Calculated properties

## AsPO₅ (space group P2₁2₁2₁), neutral vacancy on the P sublattice, P-rich chemical potentials
r2SCAN results
formation energy before geometry optimization: 15.28 eV
total moment difference (final − initial): 1 Bohr magnetons

## Sc₆PTe₃Se₂ (space group C2/m)
r2SCAN results
interband contribution to ε2 at 0.5 eV: 34
interband contribution to ε2 at 0.75 eV: 20
interband contribution to ε2 at 1 eV: 17
interband contribution to ε2 at 1.25 eV: 13
interband contribution to ε2 at 1.5 eV: 14
interband contribution to ε2 at 2 eV: 6.5

## PtMg2 (space group Fm-3m)
LDA results
volume: 19.4 Å³/atom

## InNiIO₆ (space group P4₂nm)
r2SCAN shifted to the HSE06 gap results
calculated onset–gap separation (E_onset − E_gap): 0.85 eV
optical absorption edge at 10 μm⁻¹ (direct transitions only): 4.14 eV
direct absorption coefficient at 589 nm: 0.00 per μm
maximum theoretical PV efficiency for a 0.5-micrometer-thick absorber (direct absorption only): 2.4 %